At the DFT (r2SCAN) level, AgGaSiSe4 (I-4) shows a maximum thickness-shear electromechanical coupling coefficient k² of 1.7 %, a largest thin-film transverse piezoelectric coefficient e31,f of 0.23 C m⁻² and a highest thin-film figure of merit for energy harvesting (e31,f²/ε) of 0.6 GPa.